Computed values

Compound	Space group	Method	Mean atomic volume [Å^3/atom]
Ba3Ra2Br10	Amm2	r2SCAN+rVV10	34.5